Computed values

| formula | symmetry | theory | remark | result | measured |
|---|---|---|---|---|---|
| AcZnCsF6 | Imma, #74 | r²SCAN | - | E_hull 87 meV atom⁻¹; cohesion energy 4.72 eV per atom; density ρ 5.43 g/cm³; formation energy E_f calculated with spin–orbit coupling (SOC) -3.497 eV per atom | - |
| Nd2LaCs3Se6 | C2/m, #12 | r²SCAN+rVV10 | 4f levels left out | E_hull 2 meV atom⁻¹; density ρ 5.19 g/cm³ | - |
| PdBa4 | I4/mmm, #139 | r²SCAN+rVV10 | - | E_hull 8 meV atom⁻¹; cohesion energy 2.92 eV per atom; density of states at the Fermi level 0.62 per eV per atom; density ρ 4.10 g/cm³ | - |
| wurtz-kesterite SnCoLi2S4 | - | r²SCAN | - | E_hull 0.0 meV atom⁻¹; cohesion energy 3.79 eV per atom; density ρ 3.13 g/cm³; formation energy E_f calculated with spin–orbit coupling (SOC) -0.918 eV per atom | density = 3.139 g/cm³ (monoclinic, calculated from X-ray cell) |
| Ag3K3Sb2 | R-3m, #166 | r²SCAN+rVV10 | - | E_hull 0.0 meV atom⁻¹; cohesion energy 2.63 eV per atom; density ρ 4.72 g/cm³; formation energy E_f calculated with spin–orbit coupling (SOC) -0.397 eV per atom | - |
| Cs3Li2PbF9 | P-3m1 | r²SCAN | - | E_hull 45 meV atom⁻¹; cohesion energy 3.84 eV per atom; density ρ 4.87 g/cm³; formation energy E_f calculated with spin–orbit coupling (SOC) -2.757 eV per atom | - |
| Fe4Cu3EuO12 | Im-3, #204 | r²SCAN+U | - | E_hull 32 meV atom⁻¹; density ρ 6.24 g/cm³ | - |
| Ga2Pb3I8 | C2/m, #12 | r²SCAN+rVV10 | - | E_hull 86 meV atom⁻¹; cohesion energy 2.62 eV per atom; density ρ 5.31 g/cm³; formation energy E_f calculated with spin–orbit coupling (SOC) -0.483 eV per atom | - |